Calculated properties

With DFT-PBEsol, we obtain for triclinic K4Ge2SiTe6 in P1 a unit cell volume of 444.5 Å³ and a number of atoms in the cell of 13.

Calculations on delafossite AgFeO2 in R-3m with DFT-HSE06 yield a cell volume (hexagonal axes, Z = 3) of 149.9 Å³ and a volume per atom of 12.49 Å³.

Calculations on rhombohedral SmAlH6 in R-3m with HSE06+D3 yield a cell volume (hexagonal axes) of 203.5 Å³ and a number of atoms in the cell of 24.

Calculations on monoclinic Be6Nb2VN9 in Cm with DFT-r2SCAN yield a cell volume V (36 atoms) of 331.2 Å³ and a volume per atom of 9.200 Å³.

With DFT-HSE06, we obtain for tetragonal BeZnSnPbAs4 in I-4 a cell volume (16 atoms) of 388.8 Å³.

With DFT-HSE06, we obtain for Sc5TiZn6 in Immm a unit cell volume (24 atoms) of 441.9 Å³.

With B1WC, we obtain for tetragonal InGaAl2P4 in I-4 a conventional cell volume of 339.6 Å³, a number of atoms in the cell of 16 and a volume per atom of 21.22 Å³.

Calculations on trigonal CaLaPt2Sb2 in P-3m1 with DFT-r2SCAN yield a cell volume of 150.2 Å³ and a number of formula units Z of 1.

With PET-OMAD-S (machine-learned potential), we obtain for In7N3As3Sb in Imm2 a unit-cell volume (28 atoms) of 635.7 Å³.

With optB88-vdW, we obtain for rhombohedral Cd2Pb2S3Te in R3m a unit cell volume (hexagonal axes) of 813.9 Å³ and a number of formula units Z of 3.

With DFT-HSE06, we obtain for monoclinic FrCdI3 in C2/m a unit cell volume of 1041 Å³ and a number of formula units Z of 4.

Calculations on rhombohedral Na2Pb2TeSe2 in R-3m with DFT-r2SCAN yield a unit-cell volume (hexagonal axes, Z = 3) of 619.5 Å³ and a volume per atom of 29.50 Å³.